Simulation summary

Calculations on Al₂MgO₄ (No. 156) with r2SCAN (remark: signs depend on the cell's orientation) yield a piezoelectric stress coefficient e15 of -0.06 C/m2, a piezoelectric stress coefficient e22 of -0.11 C/m2, a piezoelectric stress coefficient e31 of -0.03 C/m2 and a piezoelectric stress coefficient e33 of 0.11 C/m2.